PET-OMat-S (machine-learned potential) gives the Ru-Ni-Sn compound Ru2NiSn3 in Cmmm, #65 a cell volume per atom of 19 Å3/atom. r2SCAN+rVV10 predicts that the hafnium telluride Hf2Te in P4/nmm, #129 has a Wulff-averaged surface energy of 0.56 J m⁻², a relative area of the most exposed facet family in the Wulff construction of 70 %, a flatness of the minimum-surface-energy crystal shape of 5.432, an elongation of the Wulff polyhedron of 1, a Wulff shape sphericity Ψ of 0.61 and a formation energy of a 5-nanometer particle of -0.406 eV/atom. r2SCAN meta-GGA predicts that the Sr-Pt-Al compound Sr3Pt7Al2 in R-3m, #166 has a Fermi-level density of states g(EF) in the presence of SOC of 0.40 per eV per atom. r2SCAN+U+rVV10 gives RbNaFeBr4 in P21 a mean local plus induced spin moment per Fe atom of 4 Bohr magnetons. r2SCAN meta-GGA gives the Co-Cu-Al compound Co2CuAl4 in C2/m, #12 a polycrystalline P-wave velocity of 6.011 km/s, a transverse elastic wave velocity in the polycrystal of 3.267 km/s and a Debye temperature ΘD from the average sound velocity of 455.9 K. r2SCAN + SOC predicts that the hafnium chromium germanide HfCrGe in P-62m, #189 has an anisotropy constant K of -0.97 MJ/m³, an E_MCA of -0.30 meV per magnetic atom and a spin magnetization μ₀M of 0.48 T. GGA-PBEsol predicts that the gallium oxide Ga2O3 in Pbcn, #60 (+1% (010) biaxial strain, out-of-plane dimension fixed) has a minimum optical phonon frequency ω_min at the Γ point (imaginary modes negative) of 130.7 1/cm. HSE06 with r2SCAN's spin-orbit shift predicts that the 2D heterostructure antimonene/HfSe2 has a theoretical band gap Eg of the bottom layer of 1.13 eV and a theoretical band gap Eg of the top layer of 1.47 eV. DD-RSH-CAM gives F at the Se position in Zn2SeS in R3m, #160 a transition level ε(+1/-1) measured from the VBM of 2.57 eV and a transition level ε(+1/-1) measured down from the CBM of 0.66 eV. r2SCAN meta-GGA predicts that RbVOF4 in P21/c, #14 has a ΔE(VB1–VB2) of 0.00 eV. r2SCAN meta-GGA predicts that LaPtCuGa2 in P4/nmm has a ρλ figure of merit along the worst transport axis of 19.8 ×10⁻¹⁶ Ω m². r2SCAN meta-GGA predicts that SrCu2SiS4 in I-42m (+3.6% biaxial strain in the (001) plane, other dimensions held) (remark: without LO-TO splitting) has a highest Γ-point phonon frequency of 486 1/cm. r2SCAN meta-GGA gives Sc2O in I41/amd a phonon energy at which the cumulative resistivity at 77 K reaches 50% of its total of 21 meV. r2SCAN+rVV10 with HSE06 band edges gives interstitial Br in K2SeBr6 in P4/mnc a transition level ε(+1/0) measured from the VBM of 1.57 eV, a donor ionization energy (+1/0) of 0.91 eV, an acceptor ionization energy (0/-1) of 2.00 eV and a transition level ε(0/-1) measured down from the CBM of 0.47 eV. r2SCAN meta-GGA predicts that Al2SiS in I-42d, #122 (remark: signs depend on the cell's orientation) has a r63^el of 1.69 pm/V and a r41^el of 1.59 pm/V. r2SCAN meta-GGA predicts that the rubidium sodium dysprosium oxide RbNaDy2O4 in P63mc, #186 has a ρ_calc of 6.65 g/cc and a signed distance to the hull of all other phases (positive above) of 36 meV atom⁻¹. r2SCAN meta-GGA predicts that Pb2FePuO8 in Cmmm has a formation energy from the elements of -1.6 eV/atom. r2SCAN+U predicts that FeTi4(PO4)6 in C2, #5 has an average Bader charge of Fe of 1.58 e, an average Bader charge of Ti of 2.51 e, an average Bader charge of P of 3.91 e and an average Bader charge of O of -1.46 e. r2SCAN meta-GGA predicts that the calcium hafnium niobium nitride Ca3HfNb3N8 in R-3m, #166 has a Hf 5d orbital occupancy per atom of 2.1, a centroid of the occupied Hf 5d PDOS (EF = 0) of -4.32 eV, a Nb 4d orbital occupancy per atom of 2.9, a centroid of the occupied Nb 4d PDOS (EF = 0) of -4.65 eV, a N 2p orbital occupancy per atom of 4.3 and a centroid of the occupied N 2p PDOS (EF = 0) of -3.79 eV. r2SCAN meta-GGA predicts that the niobium oxide Nb6O13 in C2/m, #12 has an average Bader charge of Nb of 2.59 e and an average Bader charge of O of -1.19 e. r2SCAN+U predicts that NiTi4(PO4)6 in R-3, #148 has an rms thermal displacement of O atoms parallel to c at 298 K of 0.097 Å and an rms displacement of O perpendicular to c at 298 K of 0.097 Å. GGA-PBEsol gives the (061) surface of YFeSi2 in Cmcm (no spin) a WF of 4.1 eV. DFT-LDA predicts that thortveitite (Sc2Si2O7) in C2/m, #12 has a theoretical band gap Eg of 4.3 eV. r2SCAN meta-GGA predicts that the barium strontium oxide BaSrO2 in P4/mmm, #123 has an electron effective mass in the ab plane of 0.48 m0 and an electron effective mass along the c axis of 0.61 m0. r2SCAN+rVV10 gives MgCd5As2Cl6 in P-3m1 an energy above the convex hull of 27 meV atom⁻¹, a cohesive energy of 2.72 eV/atom and a ρ_calc of 4.36 g/cc. BLYP gives WMoPt2 in Cmmm a DOS within ~0.2 eV of EF of 0.911 states/eV per atom and a mean Fermi speed of 3.692 10⁵ m/s. r2SCAN+rVV10 gives CrSbS3 in P21/m, #11 an occupied S 3p band centre relative to the VBM of -3.88 eV. r2SCAN meta-GGA predicts that Mg2(PO4)Cl in Pna21, #33 has an elastic stiffness C11 of 143 GPa, an elastic stiffness C12 of 57.2 GPa, an elastic stiffness C13 of 45.8 GPa, an elastic stiffness C22 of 122 GPa, an elastic stiffness C23 of 54.3 GPa and an elastic stiffness C33 of 161 GPa. r2SCAN meta-GGA gives CaSn2O5 in Cmcm (at 600 K) a phonon thermal conductivity along the a axis of 2.9 W m⁻¹ K⁻¹, a lattice thermal conductivity κl in the b direction of 2.1 W m⁻¹ K⁻¹ and a lattice thermal conductivity along the c axis of 2.4 W m⁻¹ K⁻¹. r2SCAN+rVV10 gives amorphous Ge43Te33Se24 (remark: a learned potential made the glass; this method failed its lab check; its conductivities tend to be low) an Allen-Feldman thermal conductivity at room temperature of 0.159 W m⁻¹ K⁻¹ and a thermal diffusivity coefficient at room temperature of 0.120 mm²/s. r2SCAN+rVV10 with HSE06 band edges gives Fe at the Ba position in Ba5Se4S in Immm, #71 (4i site at (0, 0, 0.4), under the growth conditions most favorable for the defect) a defect formation energy at the valence band maximum (q = +4) of 0.52 eV, a defect formation energy at the valence band maximum (q = +3) of 0.87 eV, a defect formation energy at the valence band maximum (q = +2) of 0.91 eV, a defect formation energy at the valence band maximum (q = +1) of 0.94 eV, a defect formation energy at the valence band maximum (q = 0) of 1.84 eV and a defect formation energy at the valence band maximum (q = -1) of 4.36 eV. GGA-PBEsol gives rhombohedral V2O3 (under biaxial strain of -0.5% in the (11-20) plane) a net magnetization of 0.4 μ_B/atom.